| Compound | Functional | Result |
|---|---|---|
| Sn in Si(001) at +2% strain under Br at Δμ = −0.48 eV | DFT (r2SCAN) | surface energy per unit area 0.790 J m⁻²; clearing chemical potential -1.10 eV; avg. surface stress 0.0889 N/m; chemical-potential margin to the nearest phase boundary 0.60 eV |
| P-containing Ge(001) in equilibrium with a reservoir of Br at Δμ = −0.05 eV | r²SCAN | surface energy per unit area 0.260 J m⁻²; clearing chemical potential -0.872 eV; avg. surface stress -0.142 N/m; chemical-potential margin to the nearest phase boundary 0.78 eV; E_seg -0.640 eV |